crystal, space group, system, functional, remark, net magnetic moment [μB per atom]
silver vanadium oxide Ag3VO4, "C2, no. 5", -, DFT (r2SCAN), -, 0.00
intermetallic BaCaSn, "Pnma, no. 62", -, hybrid DFT (HSE06), -, 0.00
intermetallic BaIr2Zn, "R3m, no. 160", -, DFT (r2SCAN), -, 0.17
potassium protactinium vanadium oxide K3PaV2O8, "C2/m, no. 12", -, DFT (r2SCAN), -, 0.00
Br1 O4 Yb3, "Cmcm, no. 63", -, DFT (r2SCAN), -, 0.38
L12 Fe3Ga, "Pm-3m, no. 221", "uniaxial strain ∥ [110]: +2%, transverse dimensions constant", OFR2, -, 1.76
dysprosium copper oxide Dy2CuO4, "I4/mmm, no. 139", -, N12, -, 1.44
intermetallic NiPdPt2, "P4/mmm, no. 123", -, DFT (r2SCAN), -, 0.52
KNdO2, R-3m, -, hybrid DFT (HSE06), -, 0.75
beta-TeO3, -, -, r²SCAN+rVV10, -, 0.00
lithium neptunium fluoride LiNpF4, "C2/c, no. 15", -, r²SCAN+U, -, 0.00
iron niobium oxide FeNb15O11, "P4/mmm, no. 123", -, DFT (r2SCAN), -, 0.00
intermetallic CrCu3, "Fm-3m, no. 225", -, AM05, not the ground state, 0.86
lithium rhodium oxide Li7RhO6, "R3, no. 146", -, DFT (r2SCAN), -, 0.14
iron arsenide FeAs, -, "thin (001)-oriented layer, about 9 Å thick, with antimony in place of the outermost arsenic", HISS, -, 1.16
vanadium molybdenum oxide VMoO5, "Cm, no. 8", -, r²SCAN+U+rVV10, -, 0.14
orthopyroxene LiInGe2O6, -, -, DFT (r2SCAN), -, 0.00
Cu2 Ge5 P8 Zn1, "C2, no. 5", -, DFT (r2SCAN), -, 0.00
B2 RuAl, "Pm-3m, no. 221", -, r²SCAN+D4, -, 0.00
N4 Si2 Zr1, "Pbam, no. 55", -, DFT (r2SCAN), -, 0.00
Br1 F1 Mn1, "P2_1/m, no. 11", -, r²SCAN+U+rVV10, -, 0.00
Cs1 Gd1 O8 Se2, "P-3, no. 147", -, DFT (r2SCAN), -, 0.58
strontium yttrium ruthenium oxide Sr2YRuO6, "P4/mmm, no. 123", -, DFT (r2SCAN), doubtful, 0.29
intermetallic Tm2PdPtBi2, "P-4m2, no. 115", -, DFT-PBEsol, -, 0.52
ZnNiSnO4, Imma, -, r²SCAN+U, -, 0.00
B1 S4 Tb5, "I4/m, no. 87", -, r²SCAN+rVV10, 4f moments left out, 0.00
silver iron tin selenide AgFeSnSe4, "Imma, no. 74", (001) in-plane biaxial strain of +1%, hybrid DFT (HSE06), -, 0.14
intermetallic TiVZn4, "F-43m, no. 216", -, DFT (LDA), not the ground state, 0.24
intermetallic Fe4Pd3Pt9, "R3m, no. 160", -, DFT (r2SCAN), -, 0.61
Sc5Ge3, P63/mcm, -, DFT (r2SCAN), -, 0.00
MgZrCoNi, F-43m, -, DFT (r2SCAN), -, 0.00
intermetallic BaSrMgAg, "Amm2, no. 38", -, DFT (r2SCAN), -, 0.04